tetragonal Ag5CsTe3 (space group P42/mnm), N dopant on a Te site, site 8i at 0.18 0.61 0, in the growth that favours it most by r2SCAN+rVV10 with HSE06 band edges (remark: further charges may be stable) -> defect formation energy at mid-gap 4.74 eV
triclinic Au2F19Sb3Xe2 (space group P-1) by r2SCAN+rVV10 -> formation energy relative to the convex hull 1 meV atom⁻¹, crystal binding energy relative to isolated atoms 3.23 eV per atom, ρ 5.24 g/cc, ΔH_f (incl. SOC) -1.965 eV per atom
Cu3Au2Zn4 (space group C2/m) by DFT (r2SCAN) -> R(450 nm) 59 %, R(550 nm) 64 %, R(633 nm) 78 %, R(650 nm) 81 %
monoclinic C10H13N5OS (space group C2) by r2SCAN+rVV10 -> mean Bader charge on carbon atoms 0.35 e, mean Bader charge on hydrogen atoms 0.17 e, mean Bader charge on oxygen atoms -1.16 e, mean Bader charge on nitrogen atoms -0.90 e, mean Bader charge on sulfur atoms -0.05 e
rhombohedral ClHINp (space group R3m) by r2SCAN+rVV10 -> DOS-weighted average of E − E_VBM over occupied I 5p states -2.57 eV, Cl 3p orbital occupancy per atom 5.3, DOS-weighted average of E − E_VBM over occupied Cl 3p states -4.54 eV
Ag2CdSnSe4 (space group I-42m), electrons by r2SCAN with spin–orbit coupling (remark: The undoped crystal's own electrons and holes change the coefficient by 10 μV/K or more up to 10¹⁸ per cm³ at 600 K and up to 10¹⁹ at 900 K, and the second set's often at heavier doping and lower temperature too. Those values hang on the gap, and on giving electrons and holes the same relaxation time. r2SCAN usually makes a gap too narrow. HSE06 gives these bands a gap of 0.65 eV) -> maximum PF/τ at room temperature 0.73 ×10¹⁰ W/(m K² s), maximum PF/τ at 600 K 2.3 ×10¹⁰ W/(m K² s), maximum PF/τ at 900 K 5.5 ×10¹⁰ W/(m K² s)
InAl5PSb5 (space group P3m1) by PET-OMat-S (machine-learned potential) -> volume 29.5 Å³/atom
trigonal Al7Ca2Mg12 (space group P-3) by DFT (r2SCAN) -> unscreened plasma frequency 4.93 eV, Fermi-surface rms average of v_F 7.41 ×10⁵ m/s, ρ·λ 16.6 ×10⁻¹⁶ Ω m², ħω_p,min 4.34 eV, largest principal plasma frequency 5.93 eV, best-axis ρλ 12.1 ×10⁻¹⁶ Ω m²